Computed values

Compound	Space group	Theory	Result
MnFe6Co	No. 166	r²SCAN+SOC	orbital moment μ_L of Co for spins parallel to the c axis 0.065 μ_B; orbital moment per Co atom (M ∥ a) 0.063 μ_B
Co2VGa	No. 123	r²SCAN+SOC	orbital moment μ_L of Co for spins parallel to the c axis 0.031 μ_B; orbital moment μ_L of V for spins parallel to the c axis 0.004 μ_B; orbital moment per V atom (M ∥ a) 0.007 μ_B
FeNiPd4	No. 12	r²SCAN+SOC	orbital moment μ_L of Ni for b-axis magnetisation 0.055 μ_B
Mn2CoAl	No. 99	r²SCAN+SOC	orbital moment μ_L of Co for spins parallel to the c axis 0.038 μ_B; orbital moment per Co atom (M ∥ a) 0.044 μ_B
Ni9Pt2Sb	No. 123	r²SCAN+SOC	orbital moment μ_L of Pt for spins parallel to the c axis 0.091 μ_B
MnCo2Sn3	No. 65	r²SCAN+SOC	orbital moment μ_L of Co for spins parallel to the c axis 0.055 μ_B
GaCr4S8	No. 216	r²SCAN+SOC	orbital moment per Cr atom (M ∥ a) -0.025 μ_B
YNi11Si	No. 12	r²SCAN+SOC	orbital moment μ_L of Y for b-axis magnetisation -0.002 μ_B